At the r2SCAN level, ScInF6(10-14) (space group R-3) (terminated by 2 F over ScInF2, from the bulk band edges) shows a surface ionization potential (IP) of 11.77 eV.

According to r2SCAN, ZrAs2O7(010) (space group P-1) has a surface ionization potential (IP) of 8.42 eV.

According to r2SCAN, KNa2CrO4(100) (space group I-42m) (thickness t = 11.5 Å) has a surface ionization potential (IP) of 3.95 eV.

At the HSE06 level, a sheet of SiBiTe3 shows an ionization potential (IP) of 5.76 eV.

At the r²SCAN+rVV10 level, the (10-11) surface of BaMg2P2 (space group P-3m1) (ending in Mg over P, from the bulk band edges) shows a surface ionization potential (IP) of 3.77 eV.

At the r²SCAN+U level, V2WO6(001) (space group P42/mnm) (terminated by VO2 over WO2, from the bulk band edges) shows a surface ionization potential (IP) of 4.14 eV.

According to HSE06, Y2CoCrO6(010) (space group P21/c) (terminated by 2 O over Y, from the bulk band edges) has a surface ionization potential (IP) of 6.48 eV.

At the r2SCAN level, La2ThSe5(001) (space group Pnma) shows a surface ionization potential (IP) of 5.89 eV.

At the HSE06 level, the (110) surface of Ag2Ga2Te3Se (space group C2) (ending in Ag over Te, from the bulk band edges) shows a surface ionization potential (IP) of 5.27 eV.

According to r²SCAN+rVV10, ordered Ca3Sb1.5P0.5(10-1) (space group P21/c) (terminated by Ca over Ca and Ca, from the bulk band edges) has a surface ionization potential (IP) of 3.66 eV.

According to HSE06, Cs2SnHg2Te4(010) (space group C2/m) (thickness t = 9.4 Å) has a surface ionization potential (IP) of 4.14 eV.

At the LDA level, a 2D sheet of CrSCl (space group P3m1) (1L nanosheet) (remark: doubtful) shows a surface ionization potential (IP) of 6.16 eV.

At the r2SCAN level, rock-salt NaH(001) (thickness t = 11.9 Å) shows a surface ionization potential (IP) of 4.41 eV.

According to r2SCAN, Y2AlF9(0001) (space group P-3m1) (terminated by a half-occupied layer of F over Y, from the bulk band edges) has a surface ionization potential (IP) of 10.86 eV.

At the r²SCAN+rVV10 level, Sc7CBr12(11-20) (space group R3) (terminated by Br over Br and Br, from the bulk band edges) shows a surface ionization potential (IP) of 4.14 eV.

At the HSE06 level, tetragonal Y2Ge2O7(001) (terminated by a half-occupied layer of Y2Ge2O2 over O, from the bulk band edges) shows a surface ionization potential (IP) of 7.26 eV.

At the r2SCAN level, BiRh3S6(0001) (space group P-31c) shows a surface ionization potential (IP) of 4.25 eV.

At the r2SCAN level, CaCuAs(410) (space group Pnma) shows a surface ionization potential (IP) of 3.78 eV.

According to r2SCAN, alpha-Zr(SO4)2(100) (terminated by O (out of 3 O) over O, O, a half-occupied layer of S, 2 O (out of 3 O) and S, from the bulk band edges) has a surface ionization potential (IP) of 9.82 eV.

According to r²SCAN+rVV10, BiAsN(001) (space group Cm) (terminated by Bi over As, from the bulk band edges) has a surface ionization potential (IP) of 3.98 eV.

At the r²SCAN+U level, La7Mo7O30(11-20) (space group R-3) (terminated by O over O and La, from the bulk band edges) shows a surface ionization potential (IP) of 5.11 eV.

At the HSE06 level, ZnIn3AsTe4(013) (space group P1) (terminated by InTe2 over ZnIn2AsTe, from the bulk band edges) shows a surface ionization potential (IP) of 5.64 eV.

According to r2SCAN, Ba2ZnB6O12(001) (space group P-1) (terminated by Zn over O, from the bulk band edges) has a surface ionization potential (IP) of 6.01 eV.

According to r2SCAN, K2(OH)Br(100) (space group P21/m) (terminated by O over 2 K, from the bulk band edges) has a surface ionization potential (IP) of 4.88 eV.